DFT results

Fe4KSb12 skutterudite was studied in DFT-PBE (remark: other calculations of this phase find no net moment), where its magnetic moment equals 2.96 μB per formula unit.

P2H4Cl2 (#2) was studied in r²SCAN+D4, where its net moment per formula unit equals 0.00 μB.